DFT results

monoclinic Ru4Al13 in #12 | DFT (r2SCAN) | D(E_F) 0.21 per eV per atom
Zr2Rh5InB2 in P4/mbm | DFT (r2SCAN) | D(E_F) 0.41 per eV per atom
monoclinic Ca8Sn2Bi in #12 | DFT (r2SCAN) | D(E_F) 0.33 per eV per atom
tetragonal Ti4CrIn3 in #123 | DFT (r2SCAN) | D(E_F) 0.57 per eV per atom
orthorhombic Mg2Rh4Si3 in #64 | DFT (r2SCAN) | D(E_F) 0.40 per eV per atom
orthorhombic Hf4PtGa3 in #25 | DFT (r2SCAN) | D(E_F) 0.50 per eV per atom
hexagonal Ba2Eu3Si7 in #189 | DFT (r2SCAN) | D(E_F) 0.43 per eV per atom
Hf5Ir3 in P6122 | DFT (r2SCAN) | D(E_F) 0.80 per eV per atom
YCo2BP in I4mm | DFT (r2SCAN) | D(E_F) 0.39 per eV per atom
tetragonal Sr2Pd3CuAl4 in #115 | DFT (r2SCAN) | D(E_F) 0.51 per eV per atom
tetragonal Ni4CBi2 in #139 | DFT (r2SCAN) | D(E_F) 0.47 per eV per atom
orthorhombic ZrI2Br in #40 | r²SCAN+rVV10 | D(E_F) 0.14 per eV per atom
AgMnO3 in P-1 | r²SCAN+U | D(E_F) 0.062 per eV per atom
tetragonal SrPdBN in #129 | DFT (r2SCAN) | D(E_F) 0.048 per eV per atom
rhombohedral YAm6O12 in #148 | DFT (r2SCAN) | D(E_F) 0.56 per eV per atom
orthorhombic CaSc4S6 in #63 | DFT (r2SCAN) | D(E_F) 0.38 per eV per atom
tetragonal Ti2Ge in #139 | DFT (r2SCAN) | D(E_F) 0.68 per eV per atom
rhombohedral Zr3TaTe8 in #166 | r²SCAN+rVV10 | D(E_F) 0.39 per eV per atom
ScRh6Ga5 in Cmmm | DFT (r2SCAN) | D(E_F) 0.31 per eV per atom
tetragonal HfVGe in #139 | DFT (r2SCAN) | D(E_F) 0.33 per eV per atom
cubic Ir3Ge7 in #229 | DFT (r2SCAN) | D(E_F) 0.066 per eV per atom
orthorhombic BaNi4As2 in #65 | DFT (r2SCAN) | D(E_F) 0.76 per eV per atom
orthorhombic NiSn in #55 | DFT (r2SCAN) | D(E_F) 0.33 per eV per atom
cubic YMgRhIr in #216 | DFT (r2SCAN) | D(E_F) 0.46 per eV per atom
hexagonal InHf4N2S in #187 | DFT (r2SCAN) | D(E_F) 0.30 per eV per atom
LaMnNi3Al in P-6m2 | DFT (r2SCAN) | D(E_F) 0.55 per eV per atom
orthorhombic ZrSi2 in #65 | DFT (r2SCAN) | D(E_F) 0.28 per eV per atom
ZrNb5 in Cmmm | DFT (r2SCAN) | D(E_F) 1.51 per eV per atom
orthorhombic TaW2 in #69 | DFT (r2SCAN) | D(E_F) 0.41 per eV per atom
Y2InAl in Amm2 | DFT (r2SCAN) | D(E_F) 0.62 per eV per atom
Y2NiGa12 in P4/nbm | DFT (r2SCAN) | D(E_F) 0.23 per eV per atom
hexagonal Sc3Ir3Ge2Si in #189 | DFT (r2SCAN) | D(E_F) 0.25 per eV per atom